First-principles data

## K₆O(AsO₄)Cl (F4̄3m)
r2SCAN results
EFG tensor eigenvalue V_zz for K: 4.72 ×10²¹ V/m²
K-site field-gradient asymmetry parameter: 0.24
magnitude of C_Q(K): 6.88 MHz
highest NQR transition frequency for K: 3.47 MHz
EFG tensor eigenvalue V_zz for As: 0.00 ×10²¹ V/m²
EFG tensor eigenvalue V_zz for Cl: 0.00 ×10²¹ V/m²

## Mg₂InPN₄ (Pmn2₁), missing Mg atom
r2SCAN with HSE06 band edges results
0–0 transition energy for electron capture starting from charge state -1: 1.47 eV
Franck–Condon shift for electron capture at charge -1: 0.74 eV
average phonon energy ⟨ħω⟩ for electron trapping at a defect of charge -1: 75 meV
HR factor S, lower limit (e⁻ capture, charge state -1): 9.8
classical electron capture barrier ΔE_b (initial charge -1): 0.18 eV
luminescence band maximum for radiative capture of an electron by the defect with charge -1: 0.74 eV

## Cu₂Ga₂Se₃S (C2), (001) face, outermost layer Cu, subsurface Se, from the bulk band edges
HSE06 results
surface ionization potential: 5.58 eV

## C₈H₅ClN₄ (P1̄), +0.5% biaxial strain in the (001) plane
r2SCAN+D3(BJ) results
longest center-to-vertex distance in the C coordination polyhedron: 1.471 Å
strain along the (001) plane normal: -0.384 %